Simulation summary

When InGa5NAs5 (space group P3m1, #156) is calculated with PET-OMAD-S (machine-learned potential), the cell volume V is 259.5 Å³ and the number of formula units Z is 1. We ran r²SCAN+U on BaCo2(PO4)2 (space group P-3) and found that its cell volume V (Z = 1) is 200.3 Å³. When tin (space group R-3m, #166) is calculated with HISS+SOC, the cell volume V (hexagonal axes, 9 atoms) is 241.5 Å³ and the volume per atom is 26.83 Å³. When YGa4BN6 (space group P3m1) is calculated with MACE-MPA-0 (machine-learned potential), the cell volume V (12 atoms) is 141.3 Å³ and the volume per atom is 11.78 Å³.